First-principles data

Task: estimate the r2SCAN result for Ti2PbBaS6 (space group P4/mmm) (m/n superlattice, m = 1, n = 1).
Answer: atomic volume 22.0 Å³/atom

Q: What does r2SCAN+U give for InPtFeO5 (space group P21)?
A: The atomic volume is 11.3 Å³/atom.

Task: estimate the r2SCAN result for magnesium germanium diphosphide (space group I-42d) (1.5 GPa).
Answer: atomic volume 21.6 Å³/atom

Q: What does r2SCAN give for PtYSr2O6 (space group Fm-3m)?
A: The atomic volume is 14.0 Å³/atom.